Q: What does r2SCAN with independent particles and HSE06's gap, where absorption reaches 1 per μm give for orthorhombic rhodium(III) sulfide (Pbcn) (structure from r2SCAN relaxation)?
A: The calculated optical gap E_opt is 1.58 eV.
As measured, it has a band gap of 0.8 eV (orthorhombic, thermal gap).

Task: estimate the r2SCAN with independent particles and HSE06's gap, where absorption reaches 1 per μm result for orthorhombic dicalcium germanide (Pnma) (structure from r2SCAN relaxation).
Answer: calculated optical gap E_opt 1.16 eV